First-principles data

[DFT-r2SCAN] CaYPd4Al2 [P-6m2], (11-20) surface, 6.5 Å film: mean NN distance = 2.629 Å, slab thickness between the outermost nuclei = 4.616 Å, shortest interatomic distance d_min = 2.505 Å
[DFT-HSE06] bixbyite In2O3 [Ia-3], Zn on In's site next to Zr on In's site (remark: shallow levels aren't counted): highest stable charge state q_max = 2 e, lowest stable charge state = 0 e
[DFT-r2SCAN] Cu with B in solid solution (500 K): intergranular segregation free energy = -1.482 eV, minimum segregation energy = -1.694 eV, volume change per solute atom = 10.308 Å3
[DFT-r2SCAN] IrNiCo2 [No. 119]: electronic DOS at the Fermi energy = 0.68 per eV per atom
[PET-MAD-S 1.6 (machine-learned potential)] Al2In2N3P [No. 8]: lowest ω_opt(Γ) (< 0 if imaginary) = 92.99 cm⁻¹
[DFT-r2SCAN] ordered Ta1.8Nb0.2O5 [No. 82]: vib. free energy (50 K) = 69 meV/atom, vib. free energy (100 K) = 67 meV/atom, vib. free energy (200 K) = 58 meV/atom, vib. free energy (298 K) = 40 meV/atom, vib. free energy (600 K) = -48 meV/atom, vib. free energy (1000 K) = -220 meV/atom
[r2SCAN+rVV10 and PBEsol+U] Cu2MnSiTe4 [I-42m]: largest ω_LO among the polar modes = 355 cm⁻¹
[r2SCAN+rVV10] strontium diiodide [No. 62]: average on-site force constant of Sr = 57 N/m, average on-site force constant of I = 43 N/m
[HSE06+D3] ordered Mg0.5Zn0.5Te0.5Se0.5 [No. 160]: ΔE_f = -0.94 eV per atom
[DFT-r2SCAN] Mg4TiSnO8 [P-1] (remark: doubtful): harmonic mean of the directional hole effective masses = 2.207 mₑ
[DFT-HSE06] dipotassium tritelluride [No. 62]: computed largest eigenvalue gap in the neighborhood of the Fermi level = 1.332 eV, computed electronic gap between occupied and empty levels = 1.332 eV
[DFT-r2SCAN] AlZr3N [No. 63]: volume-normalized absorption cross section of a small nanosphere in water (400–700 nm) = 16 μm²/μm³, volume-normalized absorption cross section of a small nanosphere in water (700–1350 nm) = 6.1 μm²/μm³
[r2SCAN with HSE06 band edges] ordered In0.5Al0.5P [No. 115], Si-for-Al substitution (remark: further charges may be stable): no. of unpaired electrons for defect charge +1 = 0.00, no. of unpaired electrons for defect charge 0 = 1
[r2SCAN shifted to the HSE06 gap + SOC] SrTl2LiBr5 [No. 36]: zero-frequency electronic refractive index = 2.01, high-frequency relative permittivity = 4.04, index of refraction n for 589 nm light = 2.09, zero-frequency electronic birefringence Δn(0) = 0.064, birefringence at 589 nm = 0.077, Abbe number = 16
[r2SCAN+U+rVV10] Cs3Fe2I8 [C2/m]: computed band-gap energy (incl. SOC) = 0.00 eV
[DFT-r2SCAN] FeMn2Si6 [No. 123]: ΔE_f = -0.20 eV per atom